Computed values

[DFT-r2SCAN] VCo4Be3 intermetallic [#166]: shear elastic modulus = 130 GPa, E-modulus = 322 GPa
[DFT-r2SCAN] amorphous AlN, interstitial Ag, mean over sites, Fermi level at the valence band's top, against fcc Ag (remark: the same calculation in HSE06 failed its lab check in oxides; a learned potential made the glass): formation energy E^f[X^q] at q = +2 = 2.01 eV, formation energy E^f[X^q] at q = +1 = 1.70 eV, formation energy E^f[X^q] at q = 0 = 3.94 eV, formation energy E^f[X^q] at q = -1 = 6.15 eV
[r2SCAN+U] SrV2(P2O7)2 [P-1]: V 3d orbital occupancy per atom = 3.0, V 3d-band center vs. VBM (occupied states) = -2.36 eV, P 3p orbital occupancy per atom = 1.1, P 3p-band center vs. VBM (occupied states) = -7.08 eV, O 2p orbital occupancy per atom = 5.0, O 2p-band center vs. VBM (occupied states) = -4.69 eV
[r2SCAN+rVV10 with HSE06 band edges] C11H10O3 [P21], Cl on O's site, site 2a at 0.13 0.5 0.02: number of singly occupied orbitals in the +1 charge state = 0.00, number of singly occupied orbitals in the 0 charge state = 1, number of singly occupied orbitals in the -1 charge state = 0.00
[r2SCAN+rVV10] RhGeS3 [P21/m]: shortest Ge–S distance = 2.30 Å, shortest Rh–S distance = 2.37 Å
[r2SCAN+rVV10] C10H12N4OS [#2]: elastic tensor component C45 = -5.6 GPa, elastic tensor component C46 = -7.5 GPa, elastic tensor component C56 = 2.4 GPa
[SCAN+rVV10] UFe3B2 [P6/mmm], +3% biaxial strain in the (0001) plane: electronic density of states near the Fermi level (within about 0.2 eV) = 0.707 states/eV per atom, energy relative to the unstrained structure = 31.74 meV atom⁻¹, average in-plane stress (σxx + σyy)/2 (tensile > 0) = 16.60 GPa
[DFT-r2SCAN] Li2PbF6 [P-31m]: me* = 0.88 mₑ
[vdW-DF3-opt1] Ti4InC2P [#187], Ta replacing Ti (Ta_Ti) (site 2 of 2), 1 in 16: electronic density of states near the Fermi level (within about 0.4 eV) = 0.465 states/eV per atom
[r2SCAN+rVV10] Cs2K3NpS6 [C2/m]: Np 5f-band center vs. VBM (occupied states) = -1.17 eV, S 3p orbital occupancy per atom = 4.7, S 3p-band center vs. VBM (occupied states) = -1.37 eV
[r2SCAN+rVV10 shifted to the HSE06 gap] C6H8Li2O4 [#2]: n(0) = 1.57, ion-clamped dielectric constant = 2.48, index of refraction n for 589 nm light = 1.59, birefringence in the long-wavelength limit = 0.069, refractive-index anisotropy at 589 nm = 0.073, Abbe's number = 62
[r2SCAN+rVV10] C16H12Cl3FeN2O2 [#2]: formation energy = -0.2 eV/atom
[r2SCAN shifted to the HSE06 gap] lithium chromium fluoride Li6CrF12 [#148]: n(0) = 2.40, ion-clamped dielectric constant = 5.77, index of refraction n for 589 nm light = 1.70, birefringence in the long-wavelength limit = 0.014, refractive-index anisotropy at 589 nm = 1.709, energy at which direct absorption first reaches 1 per micrometre = 1.38 eV
[r2SCAN+rVV10] Rb2ZrTe3 [C2/c]: Te 5p-band center vs. VBM (occupied states) = -1.64 eV
[DFT-r2SCAN] lanthanum manganese carbide La3MnC3 [#63]: volume per atom = 19 A^3/atom
[r2SCAN+rVV10 with HSE06 band edges] InSb-I, Fe in an interstitial position (Fe_i), in the growth that favours it most (remark: further charges may be stable): E_f(q = +2, EF = E_VBM) = 1.79 eV, E_f(q = +1, EF = E_VBM) = 1.88 eV
[r2SCAN+rVV10 and r2SCAN] zirconium telluride ZrTe5 [#8] (remark: signs depend on the cell's orientation): piezo coefficient d11 = -1.9 pC/N, piezo coefficient d12 = -4.1 pC/N, piezo coefficient d13 = -7.5 pC/N, piezo coefficient d15 = -53.7 pC/N, piezo coefficient d24 = -39.7 pC/N, piezo coefficient d26 = -113 pC/N
[DFT-PBEsol] Rb2TiClBr5 [#107], on the lattice of Rb2ZrClBr5: 50th-percentile optical transition energy = 5.488 eV
[r2SCAN+rVV10] barium manganese selenide BaMnSe2 [#14]: shear elastic modulus = 19.5 GPa, E-modulus = 50.6 GPa, Poisson's ratio = 0.30, crystallographic density Dx = 5.03 g/cm³, bulk modulus = 39.5 GPa, A^U = 0.35
[DFT-r2SCAN] zirconium ruthenium germanide ZrRuGe [#46]: shear elastic modulus = 100 GPa, E-modulus = 257 GPa, Poisson's ratio = 0.28, crystallographic density Dx = 8.89 g/cm³, bulk modulus = 193 GPa, A^U = 0.07
[DFT-r2SCAN] CrAu6Al2 intermetallic [#69]: volume scaling exponent of the magnetic moment = 0.47, bulk modulus = 140 GPa
[r2SCAN+rVV10] magnesium manganese gallium selenide MgMnGa4Se8 [#5]: formation energy = -0.8 eV/atom
[DFT-r2SCAN] Mg3Zn2Ag3 [P-62m]: formation energy = -0.1 eV/atom
[optB88-vdW] calcium zinc cadmium silicide Ca4ZnCd3Si4 [#44] (remark: doubtful: it includes the strain energy of another functional's geometry): formation energy = -0.4 eV/atom
[DFT-r2SCAN] Fe4Co2PtNi3 [Amm2]: net spin moment = 1.8 Bohr magnetons per atom
[r2SCAN+rVV10 shifted to the HSE06 gap] RbAlP2Se7 [C2]: calculated E_onset − Eg = 0.03 eV, energy at which direct absorption first reaches 10 per micrometre = 2.81 eV, coefficient of direct absorption for 589 nm light = 0.00 per μm, ideal PCE at 0.5 μm absorber thickness (direct transitions only) = 13.1 %
[DFT-r2SCAN] melilite-type Dy2Be2GeO7: formation energy = -3.1 eV/atom
[DFT-r2SCAN] ScPt2In [Fm-3m]: volume per atom = 18 A^3/atom
[DFT-r2SCAN] lithium lutetium carbide LiLuC [#216]: average lattice thermal conductivity at 300 K = 31.76 W m⁻¹ K⁻¹, directionally averaged lattice thermal conductivity at 300 K without isotope scattering = 32.03 W m⁻¹ K⁻¹
[r2SCAN+rVV10] I41/amd TbPO4(100) on P63/mmc MoTe2(0001): work of separation per unit area = 0.412 J/m2, shortest distance across the interface = 3.13 Å, interfacial dipole = 0.0939 eV
[B1WC] BaScGeF [P4/nmm]: calculated E_gap = 1.6 eV
[PET-OMAD-S (machine-learned potential)] ordered Hg0.25Zn0.75Te [#156]: volume per atom = 30 A^3/atom